Simulation summary

[r²SCAN+rVV10] CrPS4 (C2/m): magnetic moment = 0.00 μ_B/atom
[DFT-r2SCAN] intermetallic Co4RhNiAl6 (Imm2), +0.5% uniaxial strain along [001]: magnetic moment = 0.19 μ_B/atom
[DFT-r2SCAN] Y2Mg3Cu2 (C2/m): plasma frequency = 4.38 eV, root-mean-square Fermi velocity = 4.99 ×10⁵ m/s, resistivity–mean free path product (ρλ) = 13.9 ×10⁻¹⁶ Ω m², lowest plasma frequency ωp = 3.82 eV, plasma frequency along the direction where it is highest = 5.07 eV, ρλ along the most favorable axis = 11.0 ×10⁻¹⁶ Ω m²
[DFT-r2SCAN] La2Sc2As2O (I4/mmm) (remark: metallic, and in good metals electrons carry most of the heat): B/G = 1.81, P-wave velocity VP = 5.19 km/s, shear wave velocity = 2.93 km/s, Debye sound velocity vD = 3.26 km/s, Debye temperature θD = 350 K, amorphous limit of the lattice thermal conductivity = 0.80 W/(m K)
[r²SCAN shifted to the HSE06 gap] Cs2Na(NH2)3 (P4_2/m): ordinary index no at 589 nm (E ⊥ c) = 1.63, index of refraction for c-polarized light (589 nm) = 1.62
[DFT-r2SCAN] RbCuH2F8 (C2/m): hole effective mass along [010] = 2.9 m_e, hole effective mass mh* at 4° from [001] = 20 m_e
[DFT-r2SCAN] intermetallic NiPd3Cu2 (P4/mmm): shear modulus = 49 GPa, elastic modulus = 134 GPa
[DFT-r2SCAN] magnesium mercury sulfide (MgHg2S3) (Imm2), (010) slab, 18.4 Å film: E_vac − E_VBM = 6.32 eV
[DFT-r2SCAN] LaCdAsO (P4/nmm): La-site Vzz = 13.0 ×10²¹ V/m², asymmetry parameter η of the La EFG tensor = 0.00, magnitude of the La quadrupole coupling constant = 64.9 MHz, frequency of the uppermost La NQR line = 13.9 MHz, Cd-site Vzz = -2.26 ×10²¹ V/m², asymmetry parameter η of the Cd EFG tensor = 0.00
[DFT (LDA)] intermetallic Yb5Ag3 (Fmmm), neutral nitrogen at an interstitial site, 32-atom cell, Yb-rich (remark: doubtful: it includes the strain energy of another functional's geometry): formation enthalpy = -2.53 eV
[r²SCAN+rVV10] CeHIBr (P-3m1): mean Bader atomic volume of cerium = 19.8 Å^3, mean Bader atomic volume of hydrogen = 8.5 Å^3, mean Bader atomic volume of iodine = 42.7 Å^3, mean Bader atomic volume of bromine = 36.0 Å^3
[DFT-r2SCAN] intermetallic Re2Fe7 (C2/m): crystallographic density Dx = 11.52 g/cc, E_coh per atom = 5.23 eV atom⁻¹, density of states at the Fermi level = 0.53 per eV per atom